Computed values

With r²SCAN, we obtain for hexagonal ZrPtAl (#189) an intraband plasma frequency Ω_p of 3.3 eV, an rms electron speed at E_F of 0.35 ×10⁶ m/s, a logarithmic average phonon frequency ω_log of 13 meV, a root-mean-square phonon energy ħω_2 weighted by electron–phonon coupling of 16 meV, a product λ⟨ω²⟩ of electron-phonon coupling strength and mean-square phonon energy of 150 meV² and a phonon energy at which the cumulative electron-phonon coupling λ(ω) reaches half its total of 13 meV.

With HSE12s, we obtain for CuGa2AsTe2 (I-4m2) a computed smallest valence-to-conduction band gap at the same k-point of 1.038 eV.

With r²SCAN+rVV10 shifted to the HSE06 gap, we obtain for trigonal RbCaLaBr6 (#163) a refractive index in the long-wavelength limit of 1.69, an optical dielectric constant of 2.86, a 589 nm refractive index of 1.72, a birefringence in the long-wavelength limit of 0.014, a Δn at 589 nm of 0.016 and an Abbe's number of 36.

With r²SCAN, we obtain for the (01-15) surface of MgHgTe2 (R3m) (remark: may be polar) a specific surface energy of 0.33 J m-2.

Calculations on a face-centered cubic Pt (100)/hexagonal AuSn (10-10) junction, coincidence cell 2 with r²SCAN+rVV10 yield a work of separation of 3.15 J m-2, a shortest nearest-neighbor distance across the interface of 2.58 Å and a junction contact potential of 1.42 eV.

With r²SCAN, we obtain for CuAl2 (Pnma) a DOS at the Fermi level of 0.27 per eV per atom.

With r²SCAN+U, we obtain for tetragonal MnRuO4 (#109) (T/K = 300) a lattice contribution to the thermal conductivity of 29 W/(m·K), a κ_lat without phonon-isotope scattering of 30 W/(m·K), a lattice thermal conductivity at a grain size of 100 nm of 16 W/(m·K), a lattice thermal diffusivity of 9.7 mm²/s, a C_V per unit volume of 3.00 MJ/(m³ K) and an anharmonic phonon linewidth as a percentage of phonon frequency (weighted by heat capacity) of 0.74.

With r²SCAN, we obtain for Mg2NiRh (P4/mmm) a modulus of rigidity (G) of 62.2 GPa, a Young's modulus E of 158 GPa, a Poisson ratio of 0.27, a ρ_calc of 6.14 g/cm^3, a bulk modulus −V(∂P/∂V) of 114 GPa and a universal anisotropic index of 0.53.

With r²SCAN+rVV10, we obtain for BSeF (P3m1) a specific heat at constant volume at 298 K of 0.508 J/g·K.

With r²SCAN, we obtain for orthorhombic SrLaSi2 (#38) a saturation magnetization of 0.067 T and a spin polarization of the density of states at the Fermi level of 6 %.

With GGA-PBEsol, we obtain for hexagonal NaBaAs (#187) an elastic stiffness constant C44 of 7.07 GPa, a Poisson's ratio (Voigt–Reuss–Hill average) of 0.326, an aggregate compressional wave velocity V_P of 3.291 km/s, a polycrystalline transverse sound velocity of 1.671 km/s and a θ_D from the mean sound velocity of 179.1 K.

With r²SCAN+rVV10 shifted to the HSE06 gap, we obtain for orthorhombic Cs2Bi2ZnS5 (#62) a computed onset–gap separation (E_onset − E_gap) of 0.11 eV, a direct-transition absorption onset at α = 10 × 10⁴ cm⁻¹ of 3.17 eV, a direct absorption coefficient at 589 nm of 0.00 per μm and a maximum theoretical PV efficiency for a 0.5-micrometer-thick absorber (direct absorption only) of 11.8 %.